First-principles data

When Y₃Rh₄Sn in R-3m, #166 is calculated with r2SCAN meta-GGA, the ε2 at 3 eV excluding the intraband (Drude) term is 11 and the ε2 at 5 eV excluding the intraband (Drude) term is 12.